## potassium cadmium telluride (K2Cd3Te4) (P42/nnm)
r2SCAN+rVV10 results
total magnetic moment: 0.00 μB/formula unit

## Li2Ti3O7 (P21/m)
HSE06 results
total magnetic moment: 0.00 μB/formula unit

## SrRhHgH (P-6m2)
r²SCAN results
total magnetic moment: 0.00 μB/formula unit

## CsCl-type CoSi (Pm-3m)
LDA results
remark: doubtful
total magnetic moment: 0.47 μB/formula unit